When O5 Sc2 Sr2 (C2/m) is calculated with HSE06, the shortest distance between two atoms is 1.944 Å.
We ran r²SCAN on C3 Mo2 Ta2 (C2/m) and found that its shortest distance between two atoms is 2.112 Å.
We ran HSE06 on ordered FrBr$_{0.4}$I$_{0.6}$ (C2/m) and found that its shortest distance between two atoms is 3.789 Å.
When La4BBrCl4 (C2/m) is calculated with r²SCAN, the shortest distance between two atoms is 2.675 Å.
When Ba4 Ca3 Sr2 (C2/m) is calculated with r²SCAN, the shortest distance between two atoms is 4.035 Å.